r2SCAN run on zircon-type HfSiO4, N–N complex (N_O–N_O) finished: lowest energy found relative to the nearest pair (charge -2, 4.91 Å apart) = -0.13 eV
r2SCAN run on zinc-blende ZnTe, vacancy–vacancy complex (V_Zn–V_Zn) (remark: v_Zn–v_Zn can rearrange into a lower defect) finished: lowest energy found relative to the nearest pair (charge -4, 6.11 Å apart) = -0.48 eV
r2SCAN run on monoclinic ZrO2, Mg–Ca complex (Mg_Zr–Ca_Zr) finished: lowest energy found relative to the nearest pair (charge -4, 4.56 Å apart) = -0.11 eV
r2SCAN run on cubic BN, S–C complex (S_N–C_B) (remark: C_B–S_N can rearrange into a lower defect) finished: lowest energy found relative to the nearest pair (charge +2, 2.99 Å apart) = 0.19 eV
r2SCAN run on rutile SnO2, vacancy–N complex (V_O–N_O) finished: lowest energy found relative to the nearest pair (charge +1, 4.12 Å apart) = 0.68 eV, lowest energy found relative to the nearest pair (charge +1, 4.13 Å apart) = 0.68 eV, lowest energy found relative to the nearest pair (charge +1, 4.71 Å apart) = 0.86 eV, lowest energy found relative to the nearest pair (charge +1, 4.76 Å apart) = 0.80 eV
r2SCAN run on wurtzite BeO [P6_3mc, No. 186], vacancy–F complex (V_Be–F_O) finished: lowest energy found relative to the nearest pair (charge -1, 2.72 Å apart) = 1.05 eV, lowest energy found relative to the nearest pair (charge -1, 3.15 Å apart) = 1.23 eV, lowest energy found relative to the nearest pair (charge -1, 3.16 Å apart) = 1.25 eV, lowest energy found relative to the nearest pair (charge -1, 3.83 Å apart) = 1.23 eV
r2SCAN run on 3C-SiC [F-43m], N on C's site next to O on C's site finished: lowest energy found relative to the nearest pair (charge +3, 4.36 Å apart) = -0.28 eV
r2SCAN run on monoclinic HfO2 [P2_1/c, No. 14], F–Ba complex (F_O–Ba_Hf) finished: lowest energy found relative to the nearest pair (charge -1, 4.87 Å apart) = 0.78 eV, lowest energy found relative to the nearest pair (charge -1, 4.98 Å apart) = 0.71 eV
r2SCAN run on α-Al2O3 [R-3c, No. 167], Cl–Ca complex (Cl_O–Ca_Al) finished: lowest energy found relative to the nearest pair (charge 0, 3.22 Å apart) = 0.39 eV, lowest energy found relative to the nearest pair (charge 0, 3.43 Å apart) = 0.30 eV, lowest energy found relative to the nearest pair (charge 0, 3.56 Å apart) = 0.60 eV, lowest energy found relative to the nearest pair (charge 0, 3.86 Å apart) = 0.51 eV, lowest energy found relative to the nearest pair (charge 0, 4.16 Å apart) = 0.64 eV, lowest energy found relative to the nearest pair (charge 0, 4.33 Å apart) = 0.79 eV
r2SCAN run on wurtzite AlN [P63mc], B on Al's site next to Sc on Al's site finished: lowest energy found relative to the nearest pair (charge 0, 4.37 Å apart) = 0.13 eV
r2SCAN run on diamond-cubic Ge, Si–Si complex (Si_Ge–Si_Ge) finished: lowest energy found relative to the nearest pair (charge 0, 4.01 Å apart) = 0.01 eV, lowest energy found relative to the nearest pair (charge 0, 4.71 Å apart) = 0.00 eV, lowest energy found relative to the nearest pair (charge 0, 5.68 Å apart) = 0.00 eV
r2SCAN run on C [Fd-3m], N on C's site next to P on C's site finished: lowest energy found relative to the nearest pair (charge +2, 2.52 Å apart) = 0.26 eV, lowest energy found relative to the nearest pair (charge +2, 2.95 Å apart) = 0.09 eV, lowest energy found relative to the nearest pair (charge +2, 3.56 Å apart) = -0.03 eV
r2SCAN run on zinc-blende GaAs [F-43m, No. 216], Se–Mg complex (Se_As–Mg_Ga) finished: lowest energy found relative to the nearest pair (charge 0, 4.7 Å apart) = 0.44 eV
r2SCAN run on Si2N2O [Cmc2_1, No. 36], vacancy–B complex (V_O–B_Si) finished: lowest energy found relative to the nearest pair (charge +1, 3.34 Å apart) = 2.83 eV, lowest energy found relative to the nearest pair (charge +1, 3.69 Å apart) = 2.71 eV, lowest energy found relative to the nearest pair (charge +1, 3.76 Å apart) = 2.81 eV, lowest energy found relative to the nearest pair (charge +1, 4.0 Å apart) = 2.69 eV
r2SCAN run on β-Si3N4 [P63/m], Ge on Si's site next to Ge on Si's site finished: lowest energy found relative to the nearest pair (charge 0, 3.89 Å apart) = -0.06 eV